Calculated properties

Task: estimate the DFT (PBEsol) result for theta-tantalum nitride.
Answer: unit cell volume 21.16 Å³ and number of atoms in the cell 2

Task: estimate the PET-OMat-S (machine-learned potential) result for tetragonal Hf1 Zn5 Zr4 in P4/mmm, #123.
Answer: cell volume 185.0 Å³ and number of formula units Z 1

Q: What does r2SCAN+D3(BJ) give for Li in Im-3m?
A: The cell volume V (2 atoms) is 40.40 Å³ and the volume per atom is 20.20 Å³.

Task: estimate the DFT-LDA result for monoclinic Ca6 S5 Se1 in C2/m, #12.
Answer: cell volume (24 atoms) 535.8 Å³